First-principles data

Q: What does N12 give for CoNi (R-3m) (remark: doubtful: it includes the strain energy of another functional's geometry)?
A: The formation energy is 0.00 eV/atom.

Task: estimate the PET-OMat-S+D3(BJ) (machine-learned potential) result for ZrSn4S4Se6 (P3m1).
Answer: formation energy -0.64 eV/atom

Q: What does r2SCAN+rVV10 give for Na3GaAs2 (Ibam)?
A: The formation energy is -0.55 eV/atom.

Q: What does r2SCAN+D4 give for Li3Ag14IBr18 (P31m)?
A: The formation energy is -0.55 eV/atom.

Q: What does r²SCAN give for Ni2VPb (Pmmn)?
A: The formation energy is 0.06 eV/atom.

Q: What does r2SCAN+rVV10 give for Sr2Si5N8 (Cc)?
A: The formation energy is -1.44 eV/atom.

Task: estimate the AM05 result for MnNbCo4 (F-43m) ((1+1) SL) (remark: doubtful: it includes the strain energy of another functional's geometry).
Answer: formation energy -0.10 eV/atom

Q: What does r²SCAN give for perovskite YRuO3?
A: The formation energy is -2.44 eV/atom.

Q: What does optB86b-vdW give for K2PdHg2 (Cmce)?
A: The formation energy is -0.25 eV/atom.

Q: What does LDA give for LaAgW2O8 (I-4) (remark: doubtful: it includes the strain energy of another functional's geometry)?
A: The formation energy is -2.52 eV/atom.

Q: What does r2SCAN+rVV10 give for Cs2SrCdI6 (P21/c)?
A: The formation energy is -1.53 eV/atom.

Task: estimate the MACE-MPA-0 (a learned potential that was trained on PBE), at its own relaxed structure and not DFT's result for CaNb2O6 (Pbcn).
Answer: formation energy -2.72 eV/atom
In the lab, it shows a formation enthalpy of -2675.2 kJ/mol, or -3.0807 eV/atom (298 K).

Task: estimate the PBE0 result for K3B6O10Cl (R3m).
Answer: formation energy -2.48 eV/atom

Task: estimate the RPA@r2SCAN result for RuPtAl2 (P4/mmm).
Answer: formation energy -0.96 eV/atom

Task: estimate the r²SCAN result for Cs2GaH5 (I4mm).
Answer: formation energy -0.22 eV/atom

Task: estimate the LDA result for CoAu3In3Sn (Pmm2) (in the ferromagnetic phase) (remark: doubtful: it includes the strain energy of another functional's geometry).
Answer: formation energy -0.07 eV/atom

Q: What does r²SCAN give for Sc2CoAgGa4 (Amm2)?
A: The formation energy is -0.43 eV/atom.

Q: What does r2SCAN+U give for MnTaO4 (P-1)?
A: The formation energy is -2.71 eV/atom.

Task: estimate the rVV10 result for CaMgAsI (R-3m).
Answer: formation energy -1.33 eV/atom

Task: estimate the r2SCAN+rVV10 result for C5H3Br2HgI2N (C2/c).
Answer: formation energy -0.01 eV/atom

Task: estimate the r2SCAN+rVV10 result for YInSnCl6 (P312).
Answer: formation energy -1.79 eV/atom

Q: What does r²SCAN give for TiAl3C3 (P63/mmc)?
A: The formation energy is -0.37 eV/atom.

Task: estimate the r²SCAN result for ScMgPd4Ga2 (P4/mmm).
Answer: formation energy -0.79 eV/atom

Task: estimate the r²SCAN result for RbAuH2S2 (Pm).
Answer: formation energy -0.43 eV/atom

Q: What does GAM give for L10-ordered FeAu?
A: The formation energy is 0.21 eV/atom.

Task: estimate the r2SCAN+U result for Fe3OF5 (Pm).
Answer: formation energy -2.37 eV/atom

Task: estimate the LDA result for CaAl2Te4 (P4/nbm) (remark: doubtful: it includes the strain energy of another functional's geometry).
Answer: formation energy -0.75 eV/atom

Q: What does r²SCAN give for Sr2(SO3)(SO4) (Cm)?
A: The formation energy is -2.34 eV/atom.

Task: estimate the r²SCAN result for La6MgZn3 (P21/m).
Answer: formation energy -0.20 eV/atom

Q: What does PBEsol give for PtPN (P213)?
A: The formation energy is -0.38 eV/atom.

Q: What does r²SCAN give for ZnAl2Se4 (P-42m)?
A: The formation energy is -0.98 eV/atom.

Q: What does r2SCAN+rVV10 give for TlYIn2Br6 (R3)?
A: The formation energy is -1.30 eV/atom.